Calculated properties

When V_Zn in SnZnSbAs (Cc, #9) is calculated with r²SCAN+rVV10 with HSE06 band edges (remark: further charges may be stable), the (0/2−) CTL above the VBM is 0.08 eV and the (0/2−) CTL below the CBM is 0.43 eV. We ran r²SCAN with HSE06 band edges on O vacancy in BaGeO3 (P212121) (site 4a at 0.24 0.1 0.59) (remark: further charges may be stable) and found that its (2+/0) CTL above the VBM is 2.37 eV and its (2+/0) CTL below the CBM is 3.12 eV. We ran DD-RSH-CAM on V_P in CdP₂ (I4₁22, #98) (remark: further charges may be stable) and found that its (+/−) CTL above the VBM is 1.37 eV and its (+/−) CTL below the CBM is 0.08 eV. When Al_Si in Ca₅Si₂N₆ (C2/m, #12) (4i position, fractional coordinates 0.33, 0, 0.43) is calculated with HSE06 hybrid DFT (remark: further charges may be stable), the (0/−) CTL above the VBM is 0.32 eV and the (0/−) CTL below the CBM is 3.40 eV. We ran HSE06 hybrid DFT on the (Si_Y + Si_Y) complex in C-type Y₂O₃ (remark: the host may rearrange around Si_Y–Si_Y(0); the host may rearrange around Si_Y–Si_Y(-2)) and found that its (0/2−) CTL above the VBM is 4.86 eV and its (0/2−) CTL below the CBM is 0.80 eV. When V_Sn in kesterite SnZnAg₂Te₄ is calculated with HSE06 hybrid DFT (remark: further charges may be stable), the (2+/0) CTL above the VBM is 0.26 eV, the (2+/0) CTL below the CBM is 0.62 eV, the (0/2−) CTL above the VBM is 0.78 eV and the (0/2−) CTL below the CBM is 0.10 eV. When Wᵢ in 2H-MoS₂ (P6₃/mmc, #194) is calculated with r²SCAN+rVV10 with HSE06 band edges (remark: further charges may be stable), the (−/2−) CTL above the VBM is 1.36 eV and the (−/2−) CTL below the CBM is 0.11 eV. We ran HSE06 hybrid DFT on Ti_Zn in ZnO (remark: further charges may be stable) and found that its (2+/+) CTL above the VBM is 2.40 eV, its (2+/+) CTL below the CBM is 0.13 eV and its (+/0) CTL below the CBM is 0.03 eV. We ran PBE0 on Si_Al in AlN and found that its (+/−) CTL above the VBM is 5.92 eV. We ran HSE06 hybrid DFT on Mn on Sn's site in Cu2ZnSnSe3S (P1) and found that its (−/2−) CTL above the VBM is 0.60 eV and its (−/2−) CTL below the CBM is 0.31 eV. We ran r2SCAN meta-GGA on Sr on Hf's site in monoclinic HfO2 (P21/c) (remark: the host may rearrange around Sr_Hf(+2); the host may rearrange around Sr_Hf(+1)) and found that its (2+/+) CTL above the VBM is -0.19 eV. When Al_Sn in SnZnAsP (I2₁2₁2₁, #24) is calculated with HSE06 hybrid DFT, the (0/−) CTL above the VBM is 0.02 eV and the (0/−) CTL below the CBM is 1.12 eV. When V_O in hexagonal InYO₃ (P6₃cm, #185) (Wyckoff site 6c, atomic coordinates 0.31, 0, 0.1) is calculated with HSE06 hybrid DFT (remark: further charges may be stable), the (2+/+) CTL above the VBM is 2.86 eV, the (2+/+) CTL below the CBM is 0.73 eV, the (+/0) CTL above the VBM is 2.90 eV and the (+/0) CTL below the CBM is 0.69 eV. When Sb_Se in BiSe₂ (C2/m, #12) (4i position, fractional coordinates 0.42, 0, 0.04) is calculated with r²SCAN+rVV10 with HSE06 band edges (remark: further charges may be stable), the (+/−) CTL above the VBM is 0.60 eV and the (+/−) CTL below the CBM is 0.19 eV. We ran r²SCAN+rVV10 with HSE06 band edges on S_Ge in Ge₃SeS₂ (P2₁/m, #11) (reduced coordinates (0.34, 0.25, 0.83), position 2e) (remark: further charges may be stable) and found that its (0/2−) CTL above the VBM is 0.14 eV and its (0/2−) CTL below the CBM is 0.76 eV. When F_Se in SbAsTeSe₂ (R3m, #160) (Wyck. 3a, frac. coords. 0 0 0.39) is calculated with HSE06 hybrid DFT, the (+/0) CTL above the VBM is 0.48 eV and the (+/0) CTL below the CBM is 0.00 eV. We ran r2SCAN meta-GGA on the (Mg_Ga + V_Ga) complex in GaN (remark: Mg_Ga–v_Ga(+2) can rearrange into a lower defect; the host may rearrange around Mg_Ga–v_Ga(+2); the host may rearrange around Mg_Ga–v_Ga(+1); Mg_Ga–v_Ga can rearrange into a lower defect) and found that its (2+/+) CTL above the VBM is -0.07 eV. When O_Te in wurtzite BeTe is calculated with r²SCAN with HSE06 band edges, the (0/2−) CTL above the VBM is 1.75 eV and the (0/2−) CTL below the CBM is 1.16 eV. We ran r2SCAN meta-GGA on the (Sc_Hf + Sc_Hf) complex in ordered Hf₀.₅Zr₀.₅O₂ (Pc, #7) (ordered mixed crystal) (remark: the host may rearrange around Sc_Hf–Sc_Hf(+1)) and found that its (+/0) CTL above the VBM is -0.10 eV. When N on Zn's site in wurtsalt ZnZrN2 (P3m1) is calculated with r²SCAN with HSE06 band edges, the (−/2−) CTL above the VBM is 1.91 eV, the (−/2−) CTL below the CBM is 1.30 eV, the (2−/3−) CTL above the VBM is 1.99 eV and the (2−/3−) CTL below the CBM is 1.22 eV. When Ge vacancy in AgGeSiP3 (Cm) is calculated with r²SCAN with HSE06 band edges (remark: further charges may be stable), the (0/−) CTL above the VBM is 0.12 eV, the (0/−) CTL below the CBM is 0.20 eV, the (−/2−) CTL above the VBM is 0.18 eV and the (−/2−) CTL below the CBM is 0.13 eV. We ran HSE06 hybrid DFT on F on O's site next to N on O's site in monoclinic ZrO2 (P21/c) (remark: F_O–N_O(+5) may not be converged) and found that its (5+/3+) CTL above the VBM is 1.33 eV and its (5+/3+) CTL below the CBM is 3.88 eV. When Li_Mg in SnMgAsP (I2₁2₁2₁, #24) is calculated with r²SCAN+rVV10 with HSE06 band edges, the (0/−) CTL above the VBM is 0.04 eV and the (0/−) CTL below the CBM is 1.67 eV. We ran r²SCAN+rVV10 with HSE06 band edges on Geᵢ in high-temperature GeS₂ (remark: further charges may be stable) and found that its (2+/0) CTL above the VBM is 1.47 eV, its (2+/0) CTL below the CBM is 2.00 eV, its (0/2−) CTL above the VBM is 3.01 eV and its (0/2−) CTL below the CBM is 0.46 eV.